At the revPBE+D3 level, ZnBr2 (I41/acd) shows a cell volume V of 2705 Å³, a number of atoms in the cell of 96 and a volume per atom of 28.18 Å³.
According to GGA-PBEsol, Ni2Nb2Si3Ge (P4mm) has a cell volume V of 107.6 Å³, a number of formula units Z of 1 and a volume per atom of 13.44 Å³.
At the r2SCAN-L level, AsI₃ (No. 148) shows a cell volume V (hexagonal axes, Z = 6) of 1008 Å³ and a volume per atom of 41.99 Å³.
According to r2SCAN+D4, Si₂OS₃ (No. 5) has a cell volume V of 241.6 Å³, a number of formula units Z of 2 and a volume per atom of 20.13 Å³.
According to r²SCAN, In₆P₂As₃Sb (No. 25) has a cell volume V of 343.1 Å³ and a number of formula units Z of 1.
At the AFQMC level, zinc-blende ZnS (F-43m) shows a cell volume V of 157.9 Å³ and a number of formula units Z of 4.
At the r²SCAN level, calcium cobalt nitride (CaCo₂N₂) (No. 140) shows a cell volume V of 274.1 Å³ and a number of formula units Z of 4.
At the GGA-PBEsol level, cubic SrTiO3 (Pm-3m) shows a cell volume V of 59.13 Å³, a number of atoms in the cell of 5 and a volume per atom of 11.83 Å³.
At the r²SCAN level, Be2SiON2 (I-4m2) shows a cell volume V of 93.96 Å³ and a number of atoms in the cell of 12.
At the r2SCAN+D3(BJ)+SOC level, HgBe2SSe2 (P3m1) shows a cell volume V of 116.0 Å³, a number of atoms in the cell of 6 and a volume per atom of 19.33 Å³.
According to r2SCAN+rVV10, tantalum vanadium selenide (Ta₃VSe₈) (No. 166) has a cell volume V (hexagonal axes) of 814.0 Å³ and a number of formula units Z of 3.
At the r²SCAN level, the V-Mo-Au compound V₃Mo₂Au (No. 123) shows a cell volume V (Z = 1) of 89.16 Å³ and a volume per atom of 14.86 Å³.